Ti12Cu3Ni (I4/mmm) by HSE06 -> unit cell volume (Z = 2) 499.5 Å³
ScCu2Be (Fm-3m) by r2SCAN -> unit cell volume 213.0 Å³, number of formula units Z 4
Ag2InSn (P4/mmm) by SevenNet-0 (machine-learned potential) (remark: doubtful: it relaxed to a cell whose proportions differ from the given one's by over 8%) -> unit cell volume (Z = 1) 87.11 Å³
Re2O4Cl5 (P1) by r2SCAN+rVV10 -> unit cell volume 234.3 Å³, number of atoms in the cell 11
L12 AlPt3 by r2SCAN -> unit cell volume 58.88 Å³, number of atoms in the cell 4
MnFeNi4Rh2 (P4mm) by r2SCAN -> unit cell volume 97.28 Å³, number of formula units Z 1
Cu3SnP7 (P21/m) by r2SCAN -> unit cell volume (22 atoms) 388.3 Å³
EuMnSbF (P4/nmm) by r2SCAN -> unit cell volume 171.0 Å³, number of formula units Z 2, volume per atom 21.38 Å³
AlN by r2SCAN -> unit cell volume 41.54 Å³, number of atoms in the cell 4
NbIr4 (I4/m) by PBEsol -> unit cell volume (Z = 2) 146.1 Å³, volume per atom 14.61 Å³
NaLa2TaS2O4 (P1) by r2SCAN -> unit cell volume 181.7 Å³, number of atoms in the cell 10
CaZn2Sb2 (P-3m1) by PBEsol -> unit cell volume (Z = 1) 123.7 Å³
YPd12In3 (P4/mmm) by r2SCAN -> unit cell volume (16 atoms) 260.6 Å³
LaLu5Al2O12 (Cm) by PBEsol -> unit cell volume (40 atoms) 508.0 Å³
RbCa(NH2)3 (C2/c) by r2SCAN -> unit cell volume (44 atoms) 517.0 Å³
SnZr2S2Se4 (C2) by optB88-vdW -> unit cell volume (Z = 2) 467.5 Å³
Mn4F15 (C2) by PBE+U -> unit cell volume (Z = 2) 552.1 Å³
Rb2SrCaF6 (P21/c) by r2SCAN -> unit cell volume 376.2 Å³, number of formula units Z 2, volume per atom 18.81 Å³
CsZnRhF6 (Imma) by r2SCAN -> unit cell volume (36 atoms) 569.5 Å³
Li2VNbO6 (R3) by LDA -> unit cell volume (hexagonal axes) 291.1 Å³, number of atoms in the cell 30, volume per atom 9.704 Å³
Ti4Pt3PdSi8 (Pm) by PET-OMat-S (machine-learned potential) -> unit cell volume 253.0 Å³, number of formula units Z 1, volume per atom 15.81 Å³
AlB2-type MgB2 (P6/mmm) by MACE-MPA-0 (machine-learned potential) -> unit cell volume (3 atoms) 28.38 Å³, volume per atom 9.461 Å³
BaIn3Al (I4mm) by r2SCAN -> unit cell volume 283.6 Å³, number of atoms in the cell 10
Ba3ScBi3 (C2/m) by r2SCANh -> unit cell volume 1226 Å³, number of atoms in the cell 28, volume per atom 43.77 Å³